First-principles data

1. In2FeLi3O6 [C2/m, monoclinic]: r2SCAN+U theoretical Eg (direct) 2.68 eV